## La<sub>3</sub>NiPt<sub>3</sub> [Imm2]
r2SCAN results
V<sub>zz</sub>(Ni): 3.95 ×10²¹ V/m²
electric field gradient asymmetry η at the nickel nucleus: 0.96
magnitude of the Ni quadrupole coupling constant: 15.5 MHz
frequency of the uppermost Ni NQR line: 8.86 MHz